MgRh₂Sn (Fm-3m) | r2SCAN | mean atomic volume 15.5 Å³/atom
KLi₆MoO₆ (R-3m) | r2SCAN | mean atomic volume 9.8 Å³/atom